Simulation summary

Calculations on bixbyite In₂O₃ [Ia3̄] with evGW0 yield a theoretical bandgap energy of 3.05 eV. In experiments on it, the band gap is 2.93 eV (bixbyite).

Calculations on C₁₆H₁₁N₃ [P1̄] (under 1 GPa) with optB88-vdW yield a theoretical bandgap energy of 1.74 eV.

Calculations on LiYPb₂ [P4/mmm] with DFT (r2SCAN) yield a theoretical bandgap energy of 0.00 eV.

Calculations on Be₂₄C₉N₄ [I4/m] with DFT (r2SCAN) yield a theoretical bandgap energy of 2.05 eV.

Calculations on AsSe₂S₃F [P1] with HSE06+D3(BJ) (remark: doubtful: it relaxed to a cell whose proportions differ from the given one's by over 8%) yield a theoretical bandgap energy of 1.47 eV.

With HSEsol, we obtain for Cu₂CoPbSe₄ [I4̄2m] a theoretical bandgap energy of 0.00 eV.

Calculations on HfZr₂GeO₈ [I4̄2m] with DD-r2SCANH yield a theoretical bandgap energy of 6.58 eV.

Calculations on MgAl₂SnO₆ [R3] ((0001) in-plane biaxial strain of +0.5%) with TASK yield a theoretical bandgap energy of 5.02 eV.

With HISS, we obtain for the (001) facet of HfCoGe [Pnma] (14.2 Å thick film) a theoretical bandgap energy of 0.00 eV.

With hybrid DFT (HSE06), we obtain for CsLiZrF6 [P312] a theoretical bandgap energy of 9.19 eV.

With hybrid DFT (HSE06), we obtain for Cs2AgGaF6 [Fm-3m] a theoretical bandgap energy of 4.88 eV.

With DFT (r2SCAN), we obtain for Fe6SiGe [Pm-3] (1 + 1 superlattice) a theoretical bandgap energy of 0.00 eV.